{"compound": "CaPo", "space_group": "Fm-3m", "system": "(100) surface", "method": "r2SCAN+rVV10", "depth of the conduction band minimum below the vacuum level in semilocal DFT [eV]": 2.96, "surface semilocal ionization energy [eV]": 4.55}
{"compound": "rhombohedral K4CdAs2", "space_group": "R-3m, #166", "system": "(0001) facet", "method": "DFT-r2SCAN", "depth of the conduction band minimum below the vacuum level in semilocal DFT [eV]": 1.74, "surface semilocal ionization energy [eV]": 2.68}